Calculated properties

[r2SCAN meta-GGA] Zr4RhGa (P4/mcc): volume = 20 Å³/atom